{"formula": "MgZn7S5Se3", "sg": "P3m1", "xc": "PET-OMat-S+D3(BJ) (machine-learned potential)", "enthalpy of formation [eV per atom]": -0.84}
{"formula": "Y3IrO7", "sg": "Cmcm", "xc": "r2SCAN+rVV10", "remark": "doubtful: it includes the strain energy of another functional's geometry", "enthalpy of formation [eV per atom]": -2.99}
{"formula": "Sc2AuTl", "sg": "P4/mmm", "xc": "TM", "remark": "doubtful: it includes the strain energy of another functional's geometry", "enthalpy of formation [eV per atom]": -0.53}
{"formula": "HfCuZn", "sg": "Immm", "xc": "r2SCAN+SOC", "remark": "doubtful: it includes the strain energy of another functional's geometry", "enthalpy of formation [eV per atom]": -0.18}
{"formula": "Ti2Mn3Si", "sg": "P63/mmc", "xc": "GGA-PBEsol", "enthalpy of formation [eV per atom]": -0.52}
{"formula": "In2Ga4O9", "sg": "C2/m", "xc": "r2SCAN+rVV10", "enthalpy of formation [eV per atom]": -2.06}
{"formula": "Cd2Be4Se3Te3", "sg": "P3m1", "xc": "LDA", "remark": "doubtful: it includes the strain energy of another functional's geometry", "enthalpy of formation [eV per atom]": -0.43}
{"formula": "chalcopyrite AgInSe2", "sg": "I-42d", "xc": "LDA", "remark": "doubtful: it includes the strain energy of another functional's geometry", "enthalpy of formation [eV per atom]": -0.33, "experiment": "formation enthalpy -241.8 kJ/mol"}
{"formula": "Sn2Pb3Se3Te2", "sg": "R-3m", "xc": "r2SCAN-L", "remark": "doubtful: it includes the strain energy of another functional's geometry", "enthalpy of formation [eV per atom]": -0.49}
{"formula": "HfZrTiNi2Pd2As4", "sg": "Pm", "xc": "r²SCAN", "enthalpy of formation [eV per atom]": -0.82}
{"formula": "Pd2CuIn", "sg": "P4/mmm", "xc": "r²SCAN", "enthalpy of formation [eV per atom]": -0.43}
{"formula": "BaRu2SiP", "sg": "I4mm", "xc": "RPA@r2SCAN", "enthalpy of formation [eV per atom]": -0.75}
{"formula": "USnBr6", "sg": "P-1", "xc": "r2SCAN+rVV10", "enthalpy of formation [eV per atom]": -1.30}
{"formula": "BiFe2CmO6", "sg": "Pmc2_1", "xc": "r2SCAN+U", "enthalpy of formation [eV per atom]": -2.12}
{"formula": "ZrAu2AsP", "sg": "P3m1", "xc": "r2SCAN+rVV10", "enthalpy of formation [eV per atom]": -0.39}
{"formula": "TbB2", "sg": "P6/mmm", "xc": "r²SCAN", "enthalpy of formation [eV per atom]": -0.61}